La2Al3Si4 (Cmce, no. 64)
functional: r2SCAN meta-GGA
resistivity–mean free path product along the worst axis: 48.4 ×10⁻¹⁶ Ω m²

La3Zn4Ge4 (C2/m, no. 12)
functional: r2SCAN meta-GGA
resistivity–mean free path product along the worst axis: 48.3 ×10⁻¹⁶ Ω m²

Y3Zr (P-6m2, no. 187)
functional: r2SCAN meta-GGA
resistivity–mean free path product along the worst axis: 108 ×10⁻¹⁶ Ω m²

Sr4InSnN2 (Amm2, no. 38)
functional: r2SCAN+rVV10
resistivity–mean free path product along the worst axis: 858 ×10⁻¹⁶ Ω m²

Ti6ZnSe2 (P-62m, no. 189)
functional: r2SCAN meta-GGA
resistivity–mean free path product along the worst axis: 40.2 ×10⁻¹⁶ Ω m²

NiPt3 (Pnma, no. 62)
functional: r2SCAN meta-GGA
resistivity–mean free path product along the worst axis: 13.6 ×10⁻¹⁶ Ω m²
charge-current spin polarization Pj: 39 %

Zr4NiBi2 (I4/mcm)
functional: r2SCAN meta-GGA
resistivity–mean free path product along the worst axis: 35.7 ×10⁻¹⁶ Ω m²

CaYPd6 (P4/mmm)
functional: r2SCAN meta-GGA
resistivity–mean free path product along the worst axis: 14.0 ×10⁻¹⁶ Ω m²

Sr3Au3Ga (C2/m, no. 12)
functional: r2SCAN meta-GGA
resistivity–mean free path product along the worst axis: 45.4 ×10⁻¹⁶ Ω m²

MgSn4 (I4/mmm, no. 139)
functional: r2SCAN meta-GGA
resistivity–mean free path product along the worst axis: 49.9 ×10⁻¹⁶ Ω m²

Ca2Pt2Sn (Immm, no. 71)
functional: r2SCAN meta-GGA
resistivity–mean free path product along the worst axis: 44.7 ×10⁻¹⁶ Ω m²

La3Ag4Sn2 (C2/m, no. 12)
functional: r2SCAN meta-GGA
resistivity–mean free path product along the worst axis: 99.5 ×10⁻¹⁶ Ω m²

Ba2CaAl2Ge2 (Immm, no. 71)
functional: r2SCAN meta-GGA
resistivity–mean free path product along the worst axis: 391 ×10⁻¹⁶ Ω m²

ordered TiPdIn0.5Ga0.5 (P-6m2, no. 187)
functional: r2SCAN meta-GGA
resistivity–mean free path product along the worst axis: 21.8 ×10⁻¹⁶ Ω m²

RhTa3S6 (P6_322, no. 182)
functional: r2SCAN meta-GGA
resistivity–mean free path product along the worst axis: 57.7 ×10⁻¹⁶ Ω m²

SrAgAl2Si (Imm2)
functional: r2SCAN meta-GGA
resistivity–mean free path product along the worst axis: 40.2 ×10⁻¹⁶ Ω m²

La2YPt3Ge4 (P-4m2, no. 115)
functional: r2SCAN meta-GGA
resistivity–mean free path product along the worst axis: 83.1 ×10⁻¹⁶ Ω m²

Pd4Pt2Cu3 (C2/m, no. 12)
functional: r2SCAN meta-GGA
resistivity–mean free path product along the worst axis: 13.7 ×10⁻¹⁶ Ω m²

Ca2Zn5Al3 (Ibam, no. 72)
functional: r2SCAN meta-GGA
resistivity–mean free path product along the worst axis: 13.9 ×10⁻¹⁶ Ω m²

CaMg2PtAl3Ge2 (Amm2, no. 38)
functional: r2SCAN meta-GGA
resistivity–mean free path product along the worst axis: 31.0 ×10⁻¹⁶ Ω m²

Pd7SnSb2Te2 (I4/mmm, no. 139)
functional: r2SCAN meta-GGA
resistivity–mean free path product along the worst axis: 81.2 ×10⁻¹⁶ Ω m²

Pd2PtZn (P4/mmm, no. 123)
functional: r2SCAN meta-GGA
resistivity–mean free path product along the worst axis: 13.7 ×10⁻¹⁶ Ω m²

Ca3MgIn (Cmcm, no. 63)
functional: r2SCAN meta-GGA
resistivity–mean free path product along the worst axis: 24.5 ×10⁻¹⁶ Ω m²

Nb2Ru5SiB2 (P4/mbm)
functional: r2SCAN meta-GGA
resistivity–mean free path product along the worst axis: 56.7 ×10⁻¹⁶ Ω m²

Th2Fe17H3 (R-3m)
functional: r2SCAN meta-GGA
resistivity–mean free path product along the worst axis: 24.8 ×10⁻¹⁶ Ω m²
charge-current spin polarization Pj: 74 %

U2RuGa8 (P4/mmm, no. 123)
functional: r2SCAN meta-GGA
resistivity–mean free path product along the worst axis: 40.4 ×10⁻¹⁶ Ω m²

Pd5Te2 (C2/m, no. 12)
functional: r2SCAN meta-GGA
resistivity–mean free path product along the worst axis: 22.3 ×10⁻¹⁶ Ω m²

Pd5AgGe2 (Immm, no. 71)
functional: r2SCAN meta-GGA
resistivity–mean free path product along the worst axis: 18.8 ×10⁻¹⁶ Ω m²

Na4Bi3MnSe8 (R-3m, no. 166)
functional: r2SCAN+rVV10
resistivity–mean free path product along the worst axis: 226 ×10⁻¹⁶ Ω m²
charge-current spin polarization Pj: 100 %

CuMo3S4 (P-1, no. 2)
functional: r2SCAN meta-GGA
resistivity–mean free path product along the worst axis: 38.0 ×10⁻¹⁶ Ω m²

La2PdAu3Ga4 (P-4m2)
functional: r2SCAN meta-GGA
resistivity–mean free path product along the worst axis: 59.6 ×10⁻¹⁶ Ω m²

CaMnNb2N4 (Cmcm, no. 63)
functional: r2SCAN meta-GGA
resistivity–mean free path product along the worst axis: 577 ×10⁻¹⁶ Ω m²